DFT results

DFT (r2SCAN) gives Ti8Al3 in C2/m an elastic tensor component C46 of -3.0 GPa.